Calculated properties

Within r2SCAN+U+rVV10, Rb₂Fe₂I₇ in Cm is found to have a n(Rb 4p) per atom summed over filled states of 6.0, a normalized first moment of the occupied Rb 4p projected density of states about the VBM of -10.09 eV, a n(Fe 3d) per atom summed over filled states of 6.2, a normalized first moment of the occupied Fe 3d projected density of states about the VBM of -4.64 eV, a n(I 5p) per atom summed over filled states of 5.5 and a normalized first moment of the occupied I 5p projected density of states about the VBM of -1.40 eV. Within r²SCAN, Sr2ScPd3As4 in P-4m2 is found to have a n(Sc 3d) per atom summed over filled states of 1.9, a DOS-weighted average of E − E_F over occupied Sc 3d states of -2.07 eV, a n(Pd 4d) per atom summed over filled states of 9.3, a DOS-weighted average of E − E_F over occupied Pd 4d states of -3.27 eV, a n(As 4s) per atom summed over filled states of 1.7 and a DOS-weighted average of E − E_F over occupied As 4s states of -11.17 eV. Within r²SCAN, YMgAu6 in C2/m is found to have a n(Y 4d) per atom summed over filled states of 2.3, a DOS-weighted average of E − E_F over occupied Y 4d states of -3.32 eV, a n(Au 5d) per atom summed over filled states of 9.7 and a DOS-weighted average of E − E_F over occupied Au 5d states of -4.66 eV. Within r2SCAN+U, Bi₂FeGaO₆ in P1 is found to have a n(Ga 4s) per atom summed over filled states of 0.5, a normalized first moment of the occupied Ga 4s projected density of states about the VBM of -5.91 eV, a n(Ga 4p) per atom summed over filled states of 0.8, a normalized first moment of the occupied Ga 4p projected density of states about the VBM of -3.95 eV, a n(O 2p) per atom summed over filled states of 5.0 and a normalized first moment of the occupied O 2p projected density of states about the VBM of -2.65 eV. Within r²SCAN, Hf₃Nb₂B₆ in Cmmm is found to have a n(Hf 5d) per atom summed over filled states of 3.0, a DOS-weighted average of E − E_F over occupied Hf 5d states of -2.85 eV, a n(Nb 4d) per atom summed over filled states of 4.1, a DOS-weighted average of E − E_F over occupied Nb 4d states of -2.46 eV, a n(B 2p) per atom summed over filled states of 2.5 and a DOS-weighted average of E − E_F over occupied B 2p states of -4.00 eV. Within r2SCAN+rVV10, C₁₆H₁₈N₂ in P1̄ is found to have a n(C 2p) per atom summed over filled states of 2.9, a normalized first moment of the occupied C 2p projected density of states about the VBM of -4.74 eV, a n(H 1s) per atom summed over filled states of 0.7, a normalized first moment of the occupied H 1s projected density of states about the VBM of -5.22 eV, a n(N 2p) per atom summed over filled states of 3.2 and a normalized first moment of the occupied N 2p projected density of states about the VBM of -4.15 eV. Y₂RhIr₄B₄ in Fmmm was studied in r²SCAN, where its n(B 2p) per atom summed over filled states equals 2.5 and its DOS-weighted average of E − E_F over occupied B 2p states equals -4.94 eV. CaAgMnCl6 in P-31c was studied in r2SCAN+U, where its n(Ag 4d) per atom summed over filled states equals 9.7, its DOS-weighted average of E − E_F over occupied Ag 4d states equals -2.49 eV, its n(Mn 3d) per atom summed over filled states equals 5.1, its DOS-weighted average of E − E_F over occupied Mn 3d states equals -3.63 eV, its n(Cl 3p) per atom summed over filled states equals 5.6 and its DOS-weighted average of E − E_F over occupied Cl 3p states equals -2.43 eV. La₄MgSn₁₂ in Im3̄m was studied in r²SCAN, where its n(La 5d) per atom summed over filled states equals 2.2, its DOS-weighted average of E − E_F over occupied La 5d states equals -2.74 eV, its n(La 4f) per atom summed over filled states equals 0.2, its DOS-weighted average of E − E_F over occupied La 4f states equals -1.15 eV, its n(Sn 5s) per atom summed over filled states equals 1.5 and its DOS-weighted average of E − E_F over occupied Sn 5s states equals -7.16 eV. Within r²SCAN, NdNiGa₄ in Cmcm is found to have a n(Ga 4p) per atom summed over filled states of 2.0 and a DOS-weighted average of E − E_F over occupied Ga 4p states of -3.51 eV. Hf₂TiNi₄Si₄ in Immm was studied in r²SCAN, where its n(Si 3p) per atom summed over filled states equals 3.1 and its DOS-weighted average of E − E_F over occupied Si 3p states equals -4.03 eV. Within r²SCAN, La₃Ni₈Ag in R3m is found to have a n(Ag 4d) per atom summed over filled states of 9.7 and a DOS-weighted average of E − E_F over occupied Ag 4d states of -5.03 eV.